Calculated properties

r2SCAN+rVV10 predicts that Ima2 Sr2In2O5(100) on Fm-3m NaBr(100) has a shortest distance across of 2.21 Å.
r2SCAN+rVV10 predicts that cubic NiAl(110) deposited on cubic Cu2O(110) has a shortest distance across of 1.85 Å.
r2SCAN+rVV10 gives P6/mmm NbB2(10-11) on I41/amd YVO4(110) a shortest distance across of 1.48 Å and an interface dipole of -0.315 eV.
r2SCAN+rVV10 predicts that tetragonal TaRu(101) deposited on orthorhombic CaSc2O4(001) has a shortest distance across of 2.11 Å and an interface dipole of 2.49 eV.